Calculated properties

At the r2SCAN+rVV10 level, P2$_1$ HfZrO$_4$ (001) deposited on Fm$\bar{3}$m ZrN (100) (remark: carriers leaked into the film; an idealized interface; this method failed its lab check) shows a clamped-ion interfacial 1/C of -1.4 m²/F and a ΔEOT (frozen ions) of -0.5 Å.

According to r2SCAN+rVV10, Cmc21 Si2N2O(010) on Fm-3m Ni(111) (remark: an idealized interface; this method failed its lab check) has a clamped-ion interfacial 1/C of -2.5 m²/F and a ΔEOT (frozen ions) of -0.9 Å.

According to r2SCAN+rVV10, Fd$\bar{3}$m C (111) deposited on Fm$\bar{3}$m NiSi$_2$ (111) (remark: an idealized interface; this method failed its lab check) has a clamped-ion interfacial 1/C of -2.2 m²/F and a ΔEOT (frozen ions) of -0.8 Å.